First-principles data

Task: estimate the PET-OMat-S+D3(BJ) (machine-learned potential) result for ordered Al0.75In0.25P0.5As0.5 (space group Pm, monoclinic).
Answer: In2PAs–Al2PAs mixing energy (R3m endmembers as reference) 22.79 meV per atom